formula  symmetry  case  theory  remark  result
Mg2Sc2Ti  I4/mmm  -  revTPSS  doubtful: it includes the strain energy of another functional's geometry  energy of formation -0.01 eV per atom
orthorhombic MnNbTaB₄  Imm2  -  r2SCAN  -  volume 9.7 Å³ per atom
film of Ho(10-11) on hexagonal Si₃N₄(10-10)  -  -  r2SCAN+rVV10  this method failed a lab check: work of separation  work of separation 3.55 J/m²
tetragonal Ag₂CaO₄  I4₁/a  N substitutional on O (NO)  r2SCAN with HSE06 band edges  -  unpaired electrons (charge +2) 1; unpaired electrons (charge +1) 0.00; unpaired electrons (charge 0) 1
BaSr3Pd2O4F4  P4mm  -  r2SCAN  -  hydrostatic bulk modulus 93.4 GPa
monoclinic AlIn₂AsSe₃  Cm  -  HSE06 + spin-orbit coupling  -  undoped Seebeck coefficient with scattering by density of states (900 K) -735 μV/K
tetragonal AgPt₅  P4/mmm  -  PBEsol  -  lowest optical phonon at the zone centre (negative if imaginary) 47.56 cm⁻¹
orthorhombic Co₃Y₂  Immm  -  r2SCAN  -  largest spin moment within a sphere 1.77 μB